{"compound": "PtZnIn", "space_group": "F4̄3m", "method": "PBEsol", "volume of the conventional unit cell [Å³]": 231.9, "number of atoms in the cell": 12}
{"compound": "TlBiP₂S₆", "space_group": "P2₁", "method": "r2SCAN+rVV10", "volume of the conventional unit cell [Å³]": 476.4, "number of formula units Z": 2, "volume per atom [Å³]": 23.82}
{"compound": "GeHf₂O₆", "space_group": "C222", "method": "PBEsol", "volume of the conventional unit cell [Å³]": 390.3, "number of atoms in the cell": 18}
{"compound": "La₃Ni₂IrZn₃", "space_group": "P6̄", "method": "MS-B86bl", "volume of the conventional unit cell [Å³]": 180.1, "number of atoms in the cell": 9}
{"compound": "ordered InAs₀.₅Sb₀.₅", "space_group": "P4̄m2", "method": "PET-OMat-S (machine-learned potential)", "volume of the conventional unit cell (4 atoms) [Å³]": 132.1}
{"compound": "InGaAl₂Sb₄", "space_group": "P4̄2m", "method": "PET-OMat-S+D3(BJ) (machine-learned potential)", "volume of the conventional unit cell [Å³]": 243.5, "number of formula units Z": 1, "volume per atom [Å³]": 30.44}
{"compound": "ErCoSi2", "space_group": "I41/amd", "method": "r2SCAN+rVV10", "volume of the conventional unit cell (32 atoms) [Å³]": 498.9}
{"compound": "LiAgSO₄", "space_group": "I4̄", "method": "B1WC", "volume of the conventional unit cell [Å³]": 191.8, "number of atoms in the cell": 14}
{"compound": "NbSi₆C₇", "space_group": "R3m", "method": "SevenNet-0 (machine-learned potential)", "volume of the conventional unit cell (hexagonal axes) [Å³]": 461.2, "number of formula units Z": 3, "volume per atom [Å³]": 10.98}
{"compound": "Sc3Mg2Zn2", "space_group": "C2/m", "method": "r2SCAN", "volume of the conventional unit cell [Å³]": 285.2, "number of atoms in the cell": 14}
{"compound": "AgCu₂SbTe₄", "space_group": "I4̄2m", "method": "HSE06", "volume of the conventional unit cell [Å³]": 476.7, "number of atoms in the cell": 16}
{"compound": "Sr₂CaHgB₄O₁₀", "space_group": "P1̄", "method": "r2SCAN", "volume of the conventional unit cell [Å³]": 473.0, "number of atoms in the cell": 36}
{"compound": "Mn6PtNiN2", "space_group": "P4/mmm", "method": "LDA", "volume of the conventional unit cell [Å³]": 98.18, "number of atoms in the cell": 10}
{"compound": "ZrTiS4", "space_group": "P-4m2", "method": "GFN1-xTB (tight binding)", "volume of the conventional unit cell [Å³]": 111.6, "number of formula units Z": 1, "volume per atom [Å³]": 18.60}
{"compound": "Cd₂ZnTe₃", "space_group": "I4̄m2", "method": "PBEsol", "volume of the conventional unit cell (Z = 2) [Å³]": 384.6}
{"compound": "ZnHfN₂", "space_group": "Pna2₁", "method": "r2SCAN", "volume of the conventional unit cell (Z = 4) [Å³]": 213.9, "volume per atom [Å³]": 13.37}
{"compound": "La2OSe2", "space_group": "P-3m1", "method": "r2SCAN", "volume of the conventional unit cell (Z = 1) [Å³]": 141.2}
{"compound": "BaSrSe₂O₆", "space_group": "R3̄", "method": "r2SCAN", "volume of the conventional unit cell (hexagonal axes) [Å³]": 539.3, "number of formula units Z": 3}
{"compound": "Rh2CoCu3Ni2", "space_group": "Fmm2", "method": "PBE", "volume of the conventional unit cell (32 atoms) [Å³]": 392.4}
{"compound": "Ba₂BiNbO₆", "space_group": "R3̄", "method": "r2SCANh", "volume of the conventional unit cell (hexagonal axes, Z = 3) [Å³]": 469.8}
{"compound": "B2 TiAu", "method": "LDA", "remark": "doubtful", "volume of the conventional unit cell [Å³]": 32.37, "number of atoms in the cell": 2}
{"compound": "CaGeB₃", "space_group": "P2/m", "method": "PBE", "volume of the conventional unit cell (20 atoms) [Å³]": 271.0, "volume per atom [Å³]": 13.55}
{"compound": "Hf₃TiC₂Te₂", "space_group": "P3̄m1", "method": "PBEsol", "volume of the conventional unit cell [Å³]": 264.1, "number of atoms in the cell": 16, "volume per atom [Å³]": 16.50}
{"compound": "Si₃GeSn₂", "space_group": "Imm2", "method": "PBEsol", "volume of the conventional unit cell (Z = 2) [Å³]": 298.9, "volume per atom [Å³]": 24.91}